compound & space group & system & functional & remark & result \\
\hline
KTa$_{0.25}$Sb$_{0.75}$O$_{3}$/YScO$_{3}$ interface, strained to YScO$_{3}$ (001) & - & - & a dielectric-dependent hybrid+SOC & this method failed a lab check: barrier for electrons & barrier height for electrons going from the first layer to the second layer 4.044 eV \\
orthorhombic MgGeN$_{2}$ & No. 33 & antimony-for-germanium substitution (SbGe), in the growth that favours it most & r²SCAN with HSE06 band edges & - & E$_{f}$(q = +1, E$_{F}$ = E$_{VBM}$) -0.03 eV; E$_{f}$(q = -1, E$_{F}$ = E$_{VBM}$) 7.34 eV \\
Cu$_{2}$PdMg$_{6}$ & No. 71 & - & r2SCAN meta-GGA & - & maximum ρλ over the transport axes 15.2 ×10⁻¹⁶ Ω m² \\
stibnite Sb2S3 & Pnma & - & rev-vdW-DF2 & - & C33 52.9 GPa; C44 30.6 GPa; C66 7.5 GPa \\
Cu$_{3}$Sr & No. 194 & - & r2SCAN meta-GGA & - & imaginary dielectric function ε$_{2}$ (interband only) at 0.5 eV 109; imaginary dielectric function ε$_{2}$ (interband only) at 0.75 eV 61; imaginary dielectric function ε$_{2}$ (interband only) at 1 eV 25; imaginary dielectric function ε$_{2}$ (interband only) at 1.25 eV 12; imaginary dielectric function ε$_{2}$ (interband only) at 1.5 eV 7.5; imaginary dielectric function ε$_{2}$ (interband only) at 2 eV 6.2 \\
FeMnCuO$_{4}$ & No. 91 & - & r²SCAN+U & - & 300 K effective density of valence-band states N$_{V}$ 5.8e+19 cm⁻³; E(VB) − E(VB−1) in the spin channel of the valence-band maximum 0.00 eV; energy distance to the opposite-spin VBM 0.54 eV \\
Sn$_{4}$ZnPt$_{5}$Pd$_{4}$Sc$_{5}$ & No. 156 & - & r2SCAN meta-GGA & - & volume per atom 18 Å³/atom \\
BaLuCuS3 & Cmcm & - & r2SCAN meta-GGA & - & volume per atom 22 Å³/atom \\
InSr$_{2}$S$_{4}$ & No. 2 & - & r²SCAN+rVV10 & - & band-gap shift per unit pressure -43.7 meV/GPa; theoretical hydrostatic deformation potential of the gap (dE_g/dlnV) 1.79 eV; theoretical volume deformation potential of the minimum direct band gap 1.78 eV; inverse volume compressibility 41.0 GPa \\
Cs3PdH5 & P4/mbm & electrons & HSE06+SOC & - & peak relaxation-time-normalized power factor at 600 K 26 ×10¹⁰ W/(m K² s); peak relaxation-time-normalized power factor at 900 K 39 ×10¹⁰ W/(m K² s) \\
SnPb$_{4}$S$_{4}$Se (010) surface & No. 44 & 5.9 Å film & HSE06 hybrid DFT & - & theoretical bandgap 2.0 eV \\
ZnSnSb$_{2}$ (100) covered by CuS$_{2}$ (100) & - & - & r²SCAN+rVV10 & - & shortest distance across the interface 2.38 angstrom; interface dipole 0.73 eV \\
Zr2GeSiSe2 & P21/m & (001) surface & r2SCAN meta-GGA & on (001), nearest to Se and Zr & r2SCAN E$_{act}$ for surface dissociation of H$_{2}$ (gas-phase initial state) 1.91 eV; H$_{2}$ dissociated-state energy with the fragments next to each other (r2SCAN meta-GGA) 1.68 eV; transition-state (TS) energy for H$_{2}$ splitting at the r2SCAN level 1.91 eV \\
RhTlK$_{2}$F$_{6}$ & No. 225 & - & r2SCAN meta-GGA & - & DOS effective mass m$_{d}$* of the conduction band 11 m_0; N$_{C}$ (300 K) 9e+20 cm⁻³; gap to the next-higher conduction band 0.00 eV; m$_{h}$* 22 m_0; hole density-of-states effective mass 36 m_0; 300 K effective density of valence-band states N$_{V}$ 5.4e+21 cm⁻³ \\
α-SnSe & No. 62 & - & DD-r²SCANH with spin-orbit coupling & - & energy by which the lowest direct gap exceeds the band gap with the DD-r2SCANH functional 0.30 eV \\
Ag (100)/TlErS$_{2}$ (0001) Schottky contact, lattice match 2 & - & - & r²SCAN+rVV10 with HSE06 band edges & this method failed a lab check: a barrier's change between two metals on one substrate; 4f levels left out & n-type barrier height 1.12 eV; p-type barrier height 0.696 eV \\